Calculated properties

Crystal  Space group  Method  Result
Mn7SiO12  I41/acd  PBEsol  cell volume V 1634 Å³; number of atoms in the cell 160; volume per atom 10.21 Å³
Ga5PSb4  P4/mmm  rev-vdW-DF2  cell volume V 220.6 Å³; number of formula units Z 1